r2SCAN+D3(BJ) predicts that Nb1 S6 Sn2 in C2/m, #12 (uniaxial strain ε = -1.5% along [001]) has a largest Nb–ligand distance in the first coordination shell of 2.499 angstrom and an average transverse strain of 0.472 %.